Calculated properties

Compound	Symmetry	Method	E above hull [meV atom⁻¹]	Cohesive energy Ec [eV atom⁻¹]	Density of states at the Fermi energy [per eV per atom]	Sommerfeld constant without mass enhancement [mJ/(mol K²)]	D_calc [g/cc]
Ca2CoRh2	Immm	DFT-r2SCAN	42	4.23	0.48	5.70	5.81